Computed values

Compound  Space group  Functional  Remark  ΔE$_{f}$ [eV per atom]  measured
SrGaHfN$_{3}$  Cmcm, orthorhombic  r2SCAN+rVV10  -  -1.2  -
BiBr$_{3}$  Cmcm, orthorhombic  HSE06+D3  -  -0.7  BiBr3 (P21/c): formation enthalpy -276 kJ/mol (298 K)
CrB-type NbB  -  r2SCAN  -  -0.9  -
HfMnAs2  P-3m1  r2SCAN  -  -0.8  -
In$_{2}$SCl$_{3}$  R$\bar{3}$m, rhombohedral  r2SCAN+rVV10  -  -1.1  -
Cu2SiTe3  Cc  r2SCAN  -  -0.1  -
Sn$_{5}$GeAs$_{4}$  P3m1, trigonal  r2SCAN  -  0.0  -
(PCl$_{3}$)(POCl$_{2}$F)  P$\bar{1}$, triclinic  r2SCAN+D4  -  -1.3  -
Ti$_{2}$CrFe$_{4}$Be  P4/mmm, tetragonal  PBEsol  -  -0.2  -
K2NiF4-type Ba$_{2}$ZrO$_{4}$  -  r2SCANh  -  -3.4  -
LT-TiPtGe  -  LDA  -  -0.9  -
Zr$_{4}$Ru$_{7}$Ge$_{6}$  Im$\bar{3}$m, cubic  r2SCAN  -  -0.7  -
Li$_{6}$BeO$_{4}$  C2/c, monoclinic  r2SCAN  -  -2.1  -
Ca$_{2}$LaTl  P4/mmm, tetragonal  r2SCAN  -  -0.3  -
KAlO$_{2}$  P2$_{1}$2$_{1}$2$_{1}$, orthorhombic  r2SCAN  -  -2.8  KAlO2 (Pbca): formation enthalpy -1141 kJ/mol (298 K)
half-Heusler HfPtGe  -  PET-MAD-S 1.6+D3(BJ) (machine-learned potential)  -  -1.1  -
CsSrF$_{3}$  R$\bar{3}$, rhombohedral  r2SCAN  -  -3.6  -
K4BaBi2  R-3m  r2SCAN  -  -0.6  -
Heusler ScPt$_{2}$Al  -  r2SCAN  -  -1.2  -
K$_{4}$Cr$_{5}$Se$_{7}$S$_{3}$  Cm, monoclinic  r2SCAN  -  -1.1  -
Li$_{3}$WF$_{6}$  Fm$\bar{3}$m, cubic  PBEsol  -  -2.2  -
PbBiO$_{2}$I  I4mm, tetragonal  r2SCAN  -  -1.2  -
ScInN$_{2}$  R3m, rhombohedral  PBEsol  -  -0.9  -
natrochalcite-type NaNi$_{2}$H$_{3}$S$_{2}$O$_{10}$  -  r2SCAN+U  -  -1.5  -
HfGeN2  R3m  PBEsol  doubtful  -0.6  -
MgGeN$_{2}$  I$\bar{4}$2d, tetragonal  PET-OMAD-S (machine-learned potential)  -  -0.7  -
LiNb$_{3}$P$_{4}$  R3m, rhombohedral  r2SCAN  -  -0.9  -
PbBiPo  P4/nmm, tetragonal  r2SCAN  -  -0.1  -
Hg$_{3}$Sn  Pm$\bar{3}$m, cubic  PBEsol  -  0.0  -
beta-Cu$_{2}$HgI$_{4}$  -  r2SCAN+rVV10  -  -0.2  -
CaAl$_{2}$C$_{2}$  P$\bar{3}$m1, trigonal  PBEsol  -  -0.3  -
LiAgIn$_{2}$Te$_{4}$  I$\bar{4}$, tetragonal  r2SCAN  -  -0.6  -